[MACE-MPA-0+D3(BJ) (machine-learned potential)] SnGe₂O₆ (C222, orthorhombic): unit cell volume = 332.0 Å³, number of formula units Z = 2
[r2SCAN] GaRh₂Y₄ (R3̄m, rhombohedral): unit cell volume (hexagonal axes, 21 atoms) = 489.7 Å³, volume per atom = 23.32 Å³
[PBE] Al₄Cu₃Os (Im3̄m, cubic): unit cell volume (Z = 2) = 214.9 Å³, volume per atom = 13.43 Å³
[r2SCAN+U+rVV10] Fe₅Cu₂Li₅O₁₂ (C2, monoclinic): unit cell volume (48 atoms) = 438.7 Å³
[PBEsol+SOC] CuMo₂Al₃ (P4/mmm, tetragonal): unit cell volume = 87.78 Å³, number of formula units Z = 1
[PBE] PdSeS (P2₁/c, monoclinic) (remark: doubtful: it relaxed to a cell whose proportions differ from the given one's by over 8%): unit cell volume (Z = 4) = 276.6 Å³
[PET-OMAD-S (machine-learned potential)] Ag₂BaS₂ (I4/mmm, tetragonal): unit cell volume (Z = 2) = 216.5 Å³
[vdW-DF-C09] LuAl (Pm-3m): unit cell volume (2 atoms) = 41.94 Å³
[PBE] Ag₅Mg₇La₆ (P6̄2m, hexagonal): unit cell volume (18 atoms) = 484.7 Å³
[LDA] ZnCdAsBr (R3m, rhombohedral): unit cell volume (hexagonal axes) = 327.7 Å³, number of atoms in the cell = 12
[SevenNet-0 (machine-learned potential)] stannite SnCu₂BeS₄: unit cell volume (Z = 2) = 298.3 Å³
[HSE06+D3(BJ)] InSnTe3 (P-31m): unit cell volume = 320.7 Å³, number of formula units Z = 2, volume per atom = 32.07 Å³